Simulation summary

crystal  symmetry  case  method  result
GaIn3P4  P-43m, No. 215  at 300 K  r²SCAN  100 × F_cubic/F_harmonic at classical thermal displacements 17; percentage share of four-phonon interactions in the scattering of heat-conducting phonons 26; percentage contribution of tunneling to thermal conductivity 0.00
calcium orthostannate (Ca2SnO4)  Imma, No. 74  at 600 K  r²SCAN  100 × F_cubic/F_harmonic at classical thermal displacements 24; percentage share of four-phonon interactions in the scattering of heat-conducting phonons 6; percentage contribution of tunneling to thermal conductivity 9
FeEuTeO6  P-31c, No. 163  at 300 K  r2SCAN+U  100 × F_cubic/F_harmonic at classical thermal displacements 15; percentage share of four-phonon interactions in the scattering of heat-conducting phonons 3; percentage contribution of tunneling to thermal conductivity 6
InCdSbSe  R3m, No. 160  at 300 K  r2SCAN+rVV10  100 × F_cubic/F_harmonic at classical thermal displacements 21; percentage share of four-phonon interactions in the scattering of heat-conducting phonons 25; percentage contribution of tunneling to thermal conductivity 1
InBa4SbO8  Cmmm, No. 65  at 600 K  r²SCAN  100 × F_cubic/F_harmonic at classical thermal displacements 23; percentage share of four-phonon interactions in the scattering of heat-conducting phonons 22; percentage contribution of tunneling to thermal conductivity 22
BaAlF5  P212121  at 600 K  r²SCAN  100 × F_cubic/F_harmonic at classical thermal displacements 23; percentage share of four-phonon interactions in the scattering of heat-conducting phonons 16; percentage contribution of tunneling to thermal conductivity 43
Pr3Au3Bi4  I-43d  at 300 K  r2SCAN+rVV10  100 × F_cubic/F_harmonic at classical thermal displacements 20; percentage share of four-phonon interactions in the scattering of heat-conducting phonons 4; percentage contribution of tunneling to thermal conductivity 9
Cr3YBa2O7  Pmmm, No. 47  at 300 K  r2SCAN+U  100 × F_cubic/F_harmonic at classical thermal displacements 15; percentage share of four-phonon interactions in the scattering of heat-conducting phonons 5; percentage contribution of tunneling to thermal conductivity 7
SrMg3(CO3)4  R32  at 600 K  r²SCAN  100 × F_cubic/F_harmonic at classical thermal displacements 18
IrCaNaH6  F-43m, No. 216  at 300 K  r²SCAN  100 × F_cubic/F_harmonic at classical thermal displacements 19; percentage contribution of tunneling to thermal conductivity 2
SnHfO4  Cmmm, No. 65  at 600 K  r²SCAN  100 × F_cubic/F_harmonic at classical thermal displacements 19; percentage share of four-phonon interactions in the scattering of heat-conducting phonons 7; percentage contribution of tunneling to thermal conductivity 3
Ba3MnUS6  R-3c  at 300 K  r2SCAN+rVV10  100 × F_cubic/F_harmonic at classical thermal displacements 18; percentage share of four-phonon interactions in the scattering of heat-conducting phonons 4; percentage contribution of tunneling to thermal conductivity 11
Ba4SeS3  P2/m, No. 10  at 600 K  r2SCAN+rVV10  100 × F_cubic/F_harmonic at classical thermal displacements 27; percentage share of four-phonon interactions in the scattering of heat-conducting phonons 11; percentage contribution of tunneling to thermal conductivity 9